{"formula": "Ni4Al2Ti9O25", "sg": "P2_1, no. 4", "xc": "r2SCAN+U", "magnetization M [μB per atom]": 0.0}
{"formula": "HfP2S6", "sg": "R3, no. 146", "case": "at 300 K", "xc": "r2SCAN+rVV10", "κ_lat (a axis) [W m-1 K-1]": 7.5, "κ_lat (b axis) [W m-1 K-1]": 7.5, "κL along c [W m-1 K-1]": 1.5}
{"formula": "Ca2LaSb2", "sg": "P-3m1, no. 164", "xc": "r2SCAN+rVV10", "ρ × λ (worst axis) [×10⁻¹⁶ Ω m²]": 80.5}
{"formula": "C18H16N2S2", "sg": "P-1, no. 2", "xc": "r2SCAN+rVV10", "mean Bader charge on carbon atoms [e]": 0.02, "mean Bader charge on hydrogen atoms [e]": 0.05, "mean Bader charge on nitrogen atoms [e]": -0.68, "mean Bader charge on sulfur atoms [e]": 0.09}
{"formula": "TiGeTe4", "sg": "Cmc2_1, no. 36", "case": "2D form, 1 layer", "xc": "BEEF-vdW", "theoretical lowest direct band-gap energy E_dir [eV]": 0.471}
{"formula": "SmSI(0001) with a CoSi(111) overlayer", "xc": "r2SCAN+rVV10", "remark": "this method failed a lab check: work of separation", "ideal work of separation [J/m²]": 0.47}
{"formula": "Hf3PdPt2Zn2Al", "sg": "Amm2, no. 38", "xc": "DFT-r2SCAN", "ρ × λ (worst axis) [×10⁻¹⁶ Ω m²]": 50.1}
{"formula": "CaLaMgTaO6", "sg": "Pc", "xc": "DFT-r2SCAN", "volume [Å3/atom]": 12}
{"formula": "MgZn2O3(010) surface", "sg": "Cc, no. 9", "case": "9.6 Å film", "xc": "DFT-PBEsol", "surface energy [J/m²]": 1.2}
{"formula": "MnNb2O6", "sg": "C2/m, no. 12", "xc": "r2SCAN+U shifted to the HSE06 gap", "threshold energy for direct absorption of 1 per micrometer [eV]": 3.88, "theoretical energy difference ΔE (absorption onset minus band gap) [eV]": 0.10, "threshold energy for direct absorption of 10 per micrometer [eV]": 4.55, "direct absorption coefficient at 589 nm [per μm]": 0.00, "ideal solar cell efficiency η (thickness L = 0.5 μm, direct absorption) [%]": 0.1}
{"formula": "Sr2PdCuSb2", "sg": "P-6m2", "xc": "r2SCAN+rVV10", "second-order elastic constant C11 [GPa]": 127, "second-order elastic constant C12 [GPa]": 66.3, "second-order elastic constant C13 [GPa]": 26.5, "second-order elastic constant C33 [GPa]": 76.3, "second-order elastic constant C44 [GPa]": 29.6}
{"formula": "GaTaO4", "sg": "P1, no. 1", "xc": "HSE12", "theoretical lowest direct band-gap energy E_dir [eV]": 5.210}
{"formula": "delafossite YCuO2", "sg": "R-3m", "xc": "DFT-r2SCAN", "separation between the self-trapped electron level and the bottom of the conduction band [eV]": 1.98, "electron self-trapping energy [eV]": 0.69, "depth of the self-trapped electron level on Cu [eV]": 1.98}
{"formula": "Ca2Ag3Sn2", "sg": "C2/m, no. 12", "xc": "DFT-r2SCAN", "second-order elastic constant C46 [GPa]": 0.6}
{"formula": "Sc5SeS5", "sg": "P-1, no. 2", "xc": "HSE12s", "theoretical Eg [eV]": 0.0}
{"formula": "amorphous Si75C17O8 at 2.451 g/cm³", "xc": "r2SCAN+rVV10", "remark": "a learned potential made the glass", "harmonic specific heat at 500 K [J g⁻¹ K⁻¹]": 0.894, "harmonic specific heat at 600 K [J g⁻¹ K⁻¹]": 0.929}
{"formula": "Zn5Se4S", "sg": "R3m", "case": "Se on S's site, in the growth that favours it most", "xc": "r2SCAN with HSE06 band edges", "remark": "Its formation energy is below zero at every Fermi level, so either the crystal takes up this defect in bulk, or a competing phase that would limit it isn't listed", "formation energy at the VBM for charge state 0 [eV]": -0.14}
{"formula": "MgZnSe2", "sg": "I-42d, no. 122", "xc": "r2SCAN+rVV10", "remark": "without LO-TO splitting", "highest optical phonon frequency at Γ [cm-1]": 300}
{"formula": "Ta4Mn2Si5", "sg": "Ibam", "xc": "DFT-r2SCAN", "partial DOS of Ta 5d states at EF per eV and Ta atom": 0.57, "partial DOS of Mn 3d states at EF per eV and Mn atom": 0.53, "partial DOS of Si 3p states at EF per eV and Si atom": 0.095}
{"formula": "C10H8I2N2Pt", "sg": "C2/c", "case": "at 0.5 GPa", "xc": "DFT (LDA)", "remark": "doubtful", "average electron effective mass [m_e]": 2.43}
{"formula": "Cs2(PF6)F2", "sg": "C2/m", "xc": "DFT-r2SCAN", "electron effective mass mn* (density of states) [m_e]": 20, "NC (300 K) [cm^-3]": 2.3e+21, "separation between the lowest conduction band and the next one of the same spin [eV]": 4.52, "energy offset to the CBM of the other spin channel [eV]": 4.50, "density-of-states mass md* for holes [m_e]": 24, "effective valence band density of states (300 K) [cm^-3]": 2.9e+21}
{"formula": "Hf4Zr2FeAs2", "sg": "Amm2, no. 38", "case": "-2% uniaxial strain along [010]", "xc": "r2SCAN+SOC", "near-Fermi-level density of states (DOS, window half-width ≈ 0.2 eV) [states/eV per atom]": 0.821}
{"formula": "K3La2BiS6", "sg": "C2/m, no. 12", "xc": "r2SCAN+rVV10", "energy above hull (E_hull) [meV/atom]": 0.0, "energy of cohesion [eV per atom]": 4.48, "ρ [g cm⁻³]": 3.93, "formation energy with SOC [eV per atom]": -1.759}
{"formula": "A15 Nb3Te", "xc": "LAK", "volume [Å3/atom]": 19}
{"formula": "Ti2NiB2", "sg": "Cmmm, no. 65", "xc": "DFT-r2SCAN", "magnetization M [μB per atom]": 0.0}
{"formula": "Ti3Ga5", "sg": "Pmmm, no. 47", "case": "Ta on the Ti site (next to 8 Ga and 4 Ti), 1 in 12", "xc": "r2SCAN+rVV10", "remark": "doubtful: it includes the strain energy of another functional's geometry", "substitutional energy [eV]": 0.6}
{"formula": "beta-MoGe2", "sg": "I4/mmm, no. 139", "case": "negative charge carriers (e⁻)", "xc": "HSE06 with spin–orbit coupling", "(PF/τ)_max (300 K) [×10¹⁰ W/(m K² s)]": 8.3, "(PF/τ)_max (600 K) [×10¹⁰ W/(m K² s)]": 25, "(PF/τ)_max (900 K) [×10¹⁰ W/(m K² s)]": 45}
{"formula": "SbPS4", "sg": "C222_1, no. 20", "xc": "r2SCAN+rVV10", "formation energy from the elements [eV per atom]": -0.2}
{"formula": "CuC3N7H4", "sg": "P-1, no. 2", "xc": "DFT-HSE06", "theoretical Eg [eV]": 2.5}
{"formula": "SrY2S4", "sg": "Pnma, no. 62", "case": "La on the Sr site", "xc": "DFT-HSE06", "(+1/0) level relative to the valence band maximum [eV]": 2.73, "(+1/0) level's depth below the conduction band minimum [eV]": 0.03}
{"formula": "Y2Ru2Sn2C", "sg": "C2/m, no. 12", "xc": "DFT-r2SCAN", "unscreened Drude plasma frequency ħω_p [eV]": 3.35, "minimum Drude plasma frequency over polarization directions [eV]": 2.35, "lowest plasmon energy [eV]": 15.81, "solar absorptance at zero transmittance [%]": 50, "luminous transmittance T_lum for a 10 nm thin film [%]": 32, "hyperbolic bandwidth [eV]": 0.00}
{"formula": "Ag0.233Cu0.767AlO2", "sg": "R-3m, no. 166", "case": "chemically disordered alloy", "xc": "DFT-HSE06", "theoretical band gap with SOC [eV]": 3.23}